Simulation summary

tetragonal In3AgAs2Te2 (P-4m2, #115) by r²SCAN+rVV10 -> unit cell volume 245.4 Å³, number of atoms in the cell 8